{"formula": "Cd5 Sc4 Ti1", "sg": "P4/mmm", "xc": "optB88-vdW", "remark": "doubtful: it includes the strain energy of another functional's geometry", "enthalpy of formation [eV/atom]": -0.29}
{"formula": "As1 Mn1 Ni1", "sg": "Pnma", "xc": "r2SCAN", "stiffness matrix element C44 [GPa]": 37.4, "stiffness matrix element C55 [GPa]": 48.7, "stiffness matrix element C66 [GPa]": 22.8}
{"formula": "ScRe2", "sg": "P63/mmc", "xc": "r2SCAN", "stiffness matrix element C11 [GPa]": 360, "stiffness matrix element C12 [GPa]": 191, "stiffness matrix element C13 [GPa]": 167, "stiffness matrix element C33 [GPa]": 380, "stiffness matrix element C44 [GPa]": 62.2}
{"formula": "Nd1 Te2", "sg": "P4/nmm", "xc": "r2SCAN+rVV10", "spectral position of the reflectivity minimum [nm]": 580, "reflectance at the dip [%]": 25}
{"formula": "Co1 Fe1 Mn1 S4", "sg": "P4_122", "xc": "r2SCAN", "average Bader volume per Co atom [Å3]": 12.3, "average Bader volume per Mn atom [Å3]": 9.8, "average Bader volume per Fe atom [Å3]": 9.8, "average Bader volume per S atom [Å3]": 21.9}
{"formula": "F5 Hf1 Rb1", "sg": "Cmce", "xc": "HSE06", "clamped-ion dielectric permittivity ε(∞)": 2.22, "index of refraction": 1.49, "double refraction": 0.015, "sub-bandgap reflectance": 0.039, "electronic contribution to the polarizability [Å³ per formula unit]": 7.21}
{"formula": "cubic Rb2TeI6", "case": "free carriers (electrons)", "xc": "HSE06 + spin-orbit coupling", "max. power factor/τ (T = 300 K) [×10¹⁰ W/(m K² s)]": 8.5, "max. power factor/τ (T = 600 K) [×10¹⁰ W/(m K² s)]": 22, "max. power factor/τ (T = 900 K) [×10¹⁰ W/(m K² s)]": 35}
{"formula": "Mg2 Si1", "sg": "Fm-3m", "case": "Mg_i", "xc": "HSE06", "remark": "further charges may be stable", "(+/2+) double donor level above the valence band [eV]": 0.52, "(+/2+) double donor level below the conduction band [eV]": 0.04, "(0/+) donor level above the valence band [eV]": 0.56, "(0/+) donor level below the conduction band [eV]": 0.00}
{"formula": "Br6 K1 Li1 Os1", "sg": "P-31c", "xc": "r2SCAN+rVV10", "in-plane (ab) hole effective mass [m_0]": 7.2, "hole effective mass along the c axis [m_0]": 6.7}
{"formula": "Nb3 O24 Sc11", "sg": "P1", "case": "Sc_i", "xc": "r2SCAN with HSE06 band edges", "(2+/3+) triple donor level above the valence band [eV]": 3.38, "(2+/3+) triple donor level below the conduction band [eV]": 1.14}
{"formula": "hexagonal diamond Si", "case": "shear strain of +3% between the [1-100] and [0001] directions", "xc": "LDA", "E(ε) − E(0) [meV per atom]": 2.660, "τ_shear [GPa]": 1.434}
{"formula": "amorphous ZrO2", "case": "B_Zr, average over sites", "xc": "r2SCAN", "remark": "the same calculation in HSE06 failed its lab check; a learned potential made the glass", "(-/0) acceptor level above the valence band [eV]": 0.48}
{"formula": "Nb3Se5", "sg": "P1", "xc": "r2SCAN", "average Bader volume per Nb atom [Å3]": 14.4, "average Bader volume per Se atom [Å3]": 25.0}
{"formula": "Hf4MnNiP2", "sg": "Pm", "xc": "r2SCAN", "magnetic moment per atom [μ_B/atom]": 0.00}
{"formula": "K2Se2", "sg": "P-62m", "xc": "r2SCAN+rVV10", "magnetic moment per atom [μ_B/atom]": 0.00}
{"formula": "Ca2 Mg1 O3", "sg": "P-3m1", "case": "Vac_Mg", "xc": "r2SCAN with HSE06 band edges", "zero-phonon line for electron capture in charge state -1 [eV]": 4.09, "lattice relaxation energy for electron capture by the -1 charge state [eV]": 1.06, "mean phonon energy Eph for capture of an electron by the -1 charge state [meV]": 55, "Huang–Rhys factor S (lower bound, electron capture, q = -1)": 19.3, "classical NMP barrier (e⁻ capture, initial charge state -1) [eV]": 2.17, "vertical emission energy for radiative electron capture by the -1 state [eV]": 3.03}
{"formula": "Sb(0001)/HfO2(001) (tetragonal zirconia structure) interface", "xc": "r2SCAN+rVV10 with HSE06 band edges", "electron injection barrier [eV]": 1.72}
{"formula": "CuCoO3", "sg": "R-3", "xc": "r2SCAN+U", "average volume per atom [Å3/atom]": 9.0}
{"formula": "MgIn2Sn", "sg": "Cmmm", "xc": "r2SCAN", "DOS at the Fermi level (SOC included) [per eV per atom]": 0.39}
{"formula": "Cu2 Mn1 S2 Sn1 Te2", "sg": "C2", "xc": "r2SCAN", "first-neighbor distance r(Cu–S) [Å]": 2.29, "first-neighbor distance r(Mn–S) [Å]": 2.42, "first-neighbor distance r(Sn–S) [Å]": 2.49, "first-neighbor distance r(Cu–Te) [Å]": 2.60}
{"formula": "chalcopyrite CdSnAs2", "sg": "I-42d", "case": "ε_biax = +0.75% in the (110) plane", "xc": "mTASK", "calculated lowest direct band-gap energy E_dir [eV]": 0.396, "experiment": "unstrained CdSnAs2 (chalcopyrite, I-42d): band gap = 0.26 eV (0 K)"}
{"formula": "Am1 K1 Se4", "sg": "P4/nbm", "xc": "r2SCAN+rVV10", "magnetic moment per atom [μ_B/atom]": 1.01}
{"formula": "Gd1 Ni1 Sb2 (100)", "sg": "P4/nmm", "case": "Gd1 Ni1 Sb2 termination above Gd1 Ni1 Sb2", "xc": "r2SCAN", "Gd surface-atom displacement along the outward normal, referenced to the slab center [Å]": -0.20, "Ni surface-atom displacement along the outward normal, referenced to the slab center [Å]": -0.34}
{"formula": "Ba6 Ce1 O8", "sg": "Fm-3m", "xc": "r2SCAN", "average volume per atom [Å3/atom]": 21.7}
{"formula": "Cr2 Ir3 Zn1", "sg": "P4/mmm", "xc": "r2SCAN", "D(EF) [per eV per atom]": 0.74}
{"formula": "Fe1 Ir4 (121)", "sg": "I4/m", "xc": "RPBE", "E_ads(O) from RPBE [eV]": 0.53, "E_ads(C) from RPBE [eV]": 1.50, "RPBE adsorption energy difference E_ads(C) − E_ads(O) [eV]": 0.97}
{"formula": "Pb1 Rb2 Te6 Th2", "sg": "C2/m", "xc": "r2SCAN+rVV10", "rms displacement of Th along the a axis at 298 K [Å]": 0.104, "r.m.s. amplitude of vibration of thorium parallel to the b axis at 298 K [Å]": 0.109, "rms displacement of Th along c at 298 K [Å]": 0.133, "rms displacement of Te along the a axis at 298 K [Å]": 0.128, "r.m.s. amplitude of vibration of tellurium parallel to the b axis at 298 K [Å]": 0.127, "rms displacement of Te along c at 298 K [Å]": 0.134}
{"formula": "Sr7H12Br2", "sg": "P-6", "case": "electrons", "xc": "r2SCAN + spin-orbit coupling", "Seebeck coefficient at 300 K and a carrier concentration of 1e+18 cm⁻³ [uV/K]": -664, "Seebeck coefficient at 300 K and a carrier concentration of 1e+19 cm⁻³ [uV/K]": -466, "Seebeck coefficient at 300 K and a carrier concentration of 1e+20 cm⁻³ [uV/K]": -274, "Seebeck coefficient at 300 K and a carrier concentration of 1e+21 cm⁻³ [uV/K]": -119}
{"formula": "NbVIr2Sn2", "sg": "Pm", "xc": "HSE06", "calculated smallest direct gap [eV]": 1.34, "calculated Eg (with SOC) [eV]": 1.12, "calculated minimum direct band gap with spin-orbit coupling [eV]": 1.27}
{"formula": "Cl6 In1 Np1 Tl1", "sg": "P4_2nm", "xc": "r2SCAN+rVV10", "hull distance [meV per atom]": 151, "atomisation energy per atom [eV/atom]": 3.68, "mass per unit volume [g/cc]": 4.04, "heat of formation with spin-orbit effects included [eV/atom]": -1.675}
{"formula": "Ag1 La1 Si1", "sg": "Immm", "xc": "r2SCAN", "electric field gradient Vzz at La [×10²¹ V/m²]": 2.58, "La quadrupolar asymmetry parameter ηQ": 0.57, "absolute value of the nuclear quadrupole coupling constant of lanthanum [MHz]": 12.8, "frequency of the uppermost La NQR line [MHz]": 2.66, "electric field gradient Vzz at Ag [×10²¹ V/m²]": 19.0, "Ag quadrupolar asymmetry parameter ηQ": 0.12}
{"formula": "L12 FePt3", "xc": "PBEsol", "remark": "not the ground state", "DOS within ~0.4 eV of EF [states/eV per atom]": 1.105, "electron spin polarization in an energy window around EF [%]": -40.59, "highest spin magnetic moment among all atomic sites [μB]": 3.216, "experiment": "ordered moment = 3.3 μB (for Fe)"}